Calculated properties

r²SCAN predicts that GaLaBaO<sub>4</sub> in P2<sub>1</sub>2<sub>1</sub>2<sub>1</sub>, orthorhombic has an elastic constant (C44) of 48.9 GPa, an elastic constant (C55) of 59.9 GPa and an elastic constant (C66) of 32.6 GPa. PBEsol gives a Rh<sub>2</sub>HoB<sub>2</sub>C(1 0 0) slab in I4/mmm, tetragonal (3.7 Å thick film) (remark: not the ground state) a work function of 4.18 eV. r²SCAN+rVV10 gives R-3m KNdTe<sub>2</sub>(0001)/P6<sub>3</sub>/mmc BN(0001) a work of separation of 0.204 J/m², a shortest distance across of 3.12 Å and an interface dipole of -0.0771 eV. r²SCAN gives cristobalite-type PON in I2<sub>1</sub>2<sub>1</sub>2<sub>1</sub>, orthorhombic a hydrostatic bulk modulus of 53.2 GPa. In experiments on PON (cristobalite-type, I-42d), the bulk modulus is 59.8 GPa (single crystal, 298 K, fourth-order Birch-Murnaghan fit to 55 GPa, single-crystal X-ray diffraction). r²SCAN predicts that InPt<sub>2</sub>Ca<sub>3</sub> in Immm, orthorhombic has a plasma frequency of 4.34 eV, a rms Fermi velocity of 5.37 ×10⁵ m/s, a resistivity times mean free path of 15.3 ×10⁻¹⁶ Ω m², a lowest plasma frequency of 3.53 eV, a highest plasma frequency of 5.15 eV and a resistivity times mean free path along best axis of 11.6 ×10⁻¹⁶ Ω m². r²SCAN gives MgHfZnGa in Pmmm a unscreened plasma energy of free electrons of 5.01 eV, a least unscreened plasma energy over polarisations of 4.43 eV, a lowest plasmon of 14.93 eV, a sunlight absorbed by an opaque piece of 44 %, a daylight through a 10 nm film of 23 % and a width of hyperbolic range of 0.00 eV. PBEsol gives Tl<sub>2</sub>Te<sub>5</sub> in I4/m, tetragonal (remark: without LO-TO splitting) a top optical phonon of 151 cm⁻¹. r²SCAN+rVV10 with HSE06 band edges gives the V<sub>Zn</sub> defect in ordered Mg<sub>0.5</sub>Zn<sub>0.5</sub>Se in P3m1, trigonal a transition level above valence band (-1/-2) of 1.52 eV and a transition level below conduction band (-1/-2) of 1.25 eV. r²SCAN+rVV10 predicts that Bi<sub>3</sub>Ba<sub>6</sub>O<sub>2</sub> in I4/mmm, tetragonal has an interband ε2 (3 eV) of 6.3 and an interband ε2 (5 eV) of 6.2. r²SCAN predicts that ordered PbS<sub>0.5</sub>Te<sub>0.5</sub> in R3m, rhombohedral (under biaxial strain of +1% in the (0001) plane, other dimensions fixed) has an energy relative to the unstrained cell of 1.989 meV/atom and a mean in-plane stress, positive in tension of 1.065 GPa. r²SCAN gives Lu<sub>2</sub>CaO<sub>4</sub> in Pnma, orthorhombic a mean phonon frequency (Ca) of 199 cm-1, a mean phonon frequency (Lu) of 141 cm-1 and a mean phonon frequency (O) of 396 cm-1. r²SCAN predicts that Pd<sub>5</sub>SrSb<sub>3</sub> in Cmcm, orthorhombic has a nearest neighbours (Pd–Sb) of 2.57 Å and a nearest neighbours (Sr–Sb) of 3.51 Å. r²SCAN gives InAuNiSc in F-43m, cubic an electrons per atom (filled shells, In 5s) of 1.3, a band centre from the Fermi level (filled shells, In 5s) of -6.56 eV, an electrons per atom (filled shells, In 5p) of 2.7 and a band centre from the Fermi level (filled shells, In 5p) of -3.37 eV. r²SCAN predicts that Al<sub>2</sub>Ra<sub>2</sub>O<sub>5</sub> in Ima2, orthorhombic has an energy above hull of 210 meV/atom, a cohesive energy of 5.63 eV/atom, a density of 7.41 g/cm³ and a formation energy with spin-orbit coupling of -2.935 eV/atom. r²SCAN shifted to the HSE06 gap predicts that HgCa<sub>2</sub>AsP in Cmc2<sub>1</sub>, orthorhombic has a theoretical onset above band gap of 0.23 eV, an onset of direct absorption at 10 per μm of 2.00 eV, a direct absorption at 589 nm of 11 per μm and an efficiency of an ideal solar cell 0.5 μm thick by direct absorption of 27.1 %. r²SCAN predicts that TaPbSe<sub>2</sub> in P-6m2, hexagonal has an interband ε2 (0.5 eV) of 14, an interband ε2 (0.75 eV) of 14, an interband ε2 (1 eV) of 7.9, an interband ε2 (1.25 eV) of 4.7, an interband ε2 (1.5 eV) of 18 and an interband ε2 (2 eV) of 9.0. PET-OMAD-S (machine-learned potential) gives Mg<sub>2</sub>BaS<sub>3</sub> in Immm, orthorhombic a volume of 22.6 Å³ per atom. r²SCAN predicts that IrNb<sub>8</sub> in I4/mmm, tetragonal has a unscreened plasma energy of free electrons of 5.73 eV, a least unscreened plasma energy over polarisations of 5.11 eV, a lowest plasmon of 11.24 eV, a plasmonic quality −ε1/ε2 at 633 nm of 0.39, a sunlight absorbed by an opaque piece of 31 % and a daylight through a 10 nm film of 16 %. r²SCAN+SOC predicts that holes in Ag2MgSnTe4 in I-42m (remark: The undoped crystal's own electrons and holes change the coefficient by 10 μV/K or more up to 10¹⁹ per cm³ at 600 K and up to 10¹⁹ at 900 K, and the second set's often at heavier doping and lower temperature too. Those values, of which some even have their sign reversed, hang on the gap, and on giving electrons and holes the same relaxation time. r2SCAN usually makes a gap too narrow. HSE06 gives these bands a gap of 0.64 eV) has a highest power factor over relaxation time (with a coefficient of at least 100 microvolt per K, 300 K) of 5.6 ×10¹⁰ W/(m K² s) and a highest power factor over relaxation time (with a coefficient of at least 100 microvolt per K, 600 K) of 20 ×10¹⁰ W/(m K² s). r²SCAN+rVV10 predicts that Li<sub>2</sub>C<sub>2</sub>N<sub>8</sub>·2H<sub>2</sub>O in P-1, triclinic has an electron mass within layers of 4.9 m_e, an electron density of states mass of 8.8 m_e, an effective density of conduction states at 300 K of 6.5e+20 per cm³, a distance to the next conduction band of 0.16 eV, a hole mass of 30 m_e and a hole mass within layers of 20 m_e. r²SCAN predicts that SrMo<sub>2</sub>O<sub>12</sub>As<sub>2</sub> in P2<sub>1</sub>/c, monoclinic (600 K) has a median speed (heat carriers along the worst direction) of 1.4 km/s and a median lifetime (heat carriers along the worst direction) of 2.0 ps. r²SCAN+rVV10 predicts that an InTeI(1 0 0) slab in P2<sub>1</sub>/c, monoclinic (top layer I, then Te) has an outer atoms move out from slab middle (I) of 0.02 Å. r²SCAN predicts that Cs4Au2Te in I-42d has an electrons per atom (filled shells, Te 5p) of 5.3 and a band centre from the valence band top (filled shells, Te 5p) of -0.15 eV. optB88-vdW predicts that Sn<sub>3</sub>CaBa<sub>4</sub>O<sub>12</sub> in Im-3m, cubic has a density of states within about 0.4 eV of the Fermi level of 0.738 states/eV per atom. r²SCAN predicts that SrMgCu2 in Pmmn has an interband ε2 (3 eV) of 4.1 and an interband ε2 (5 eV) of 2.5. r²SCAN predicts that Pd<sub>6</sub>La<sub>2</sub>BSb in R-3m, rhombohedral has a quadrupole coupling size (Pd) of 159 MHz, a highest NQR line (Pd) of 46.9 MHz, a field gradient Vzz (B) of -0.07 ×10²¹ V/m², a field gradient's asymmetry (B) of 0.00, a quadrupole coupling size (B) of 0.066 MHz and a highest NQR line (B) of 0.033 MHz. r²SCAN+U predicts that IrCrAlO<sub>6</sub> in P4<sub>2</sub>nm, tetragonal has a theoretical least direct gap of 0.21 eV and a theoretical band gap with spin-orbit coupling of 0.00 eV. PBEsol gives an ordered Ge<sub>0.25</sub>Si<sub>0.75</sub>(0 0 1) slab in Pmmn, orthorhombic (21.9 Å layer with hydrogen surface passivation) (remark: doubtful: the cell's symmetry or starting geometry may have kept it from a lower structure) a surface energy relative to the bulk and H2 molecules of 0.570 J/m². r²SCAN shifted to the HSE06 gap predicts that Li4Dy3ScSe8 in R-3m (remark: 4f levels left out) has a theoretical onset above band gap of 0.76 eV, an onset of direct absorption at 10 per μm of 3.42 eV, a direct absorption at 589 nm of 0.00 per μm and an efficiency of an ideal solar cell 0.5 μm thick by direct absorption of 5.3 %. r²SCAN predicts that Ga<sub>3</sub>Ni<sub>8</sub>Co in C2/m, monoclinic has a largest atomic moment of 1.81 μB, a magnetisation of 0.35 T, a size of the spin polarisation at Fermi level of 66 % and a lead of parallel spins over the best other order of 90 meV per magnetic atom. r²SCAN gives Zn<sub>8</sub>Au<sub>2</sub>Co in Immm, orthorhombic an electrons per atom (filled shells, Co 3d) of 8.1, a band centre from the Fermi level (filled shells, Co 3d) of -2.16 eV, an electrons per atom (filled shells, Au 5d) of 9.8, a band centre from the Fermi level (filled shells, Au 5d) of -5.57 eV, an electrons per atom (filled shells, Zn 3d) of 10 and a band centre from the Fermi level (filled shells, Zn 3d) of -7.83 eV. r²SCAN predicts that Bi2BeS4 in P21/c has a net moment of 0.00 μB per atom.